DFT results

crystal, space group, functional, elastic constant (C45) [GPa], elastic constant (C46) [GPa], elastic constant (C56) [GPa]
Nb₂S₉, P1̄, r²SCAN+rVV10, 5.1, 4.2, 8.2